## GeHfO7SiSn (P1, triclinic)
PBEsol results
hole effective mass (harmonic mean over directions): 1.885 m0
Hill-averaged shear modulus G_H: 55.63 GPa
VRH Young's modulus: 141.6 GPa
max. Γ phonon freq. (computed cell): 918.3 cm^-1
Poisson's ratio ν_H in the Hill approximation: 0.273
speed of sound (longitudinal, polycrystalline): 5.510 km/s

## F6LiMn2 (C2, monoclinic)
r2SCAN+U results
electric field gradient (EFG) V_zz at lithium nuclei: 0.144 ×10²¹ V/m²
EFG asymmetry parameter η at the Li site: 0.15
Li NQCC (absolute value): 0.139 MHz
highest Li NQR frequency: 0.070 MHz

## Fe3Ni3Sb4 (C2/m, monoclinic)
r2SCAN+rVV10 results
formation energy: -0.14 eV/atom

## AlK3Te3 (P2_1/c, monoclinic)
HSE06 results
calculated smallest valence-to-conduction band separation at the same k-point: 3.12 eV
calculated energy gap including spin-orbit interaction: 2.90 eV
calculated minimum direct band gap with spin-orbit coupling: 2.95 eV

## PdSr2 (Fm-3m, cubic)
HSE06 results
remark: doubtful: it includes the strain energy of another functional's geometry
formation energy: -0.47 eV/atom

## Fe2NiRh (I4/mmm, tetragonal)
r2SCAN results
electric field gradient (EFG) V_zz at iron nuclei: -0.51 ×10²¹ V/m²
EFG asymmetry parameter η at the Fe site: 0.00
electric field gradient (EFG) V_zz at nickel nuclei: -1.50 ×10²¹ V/m²
EFG asymmetry parameter η at the Ni site: 0.00
Ni NQCC (absolute value): 5.89 MHz
highest Ni NQR frequency: 2.94 MHz

## C16H16S8 (P2_1/c, monoclinic)
r2SCAN+rVV10 results
cell volume per atom: 12.9 Å³ per atom

## CdHgMg2SSe3 (Amm2, orthorhombic)
HSE06 results
average distance between Mg and its 4 nearest neighbours: 2.550 angstrom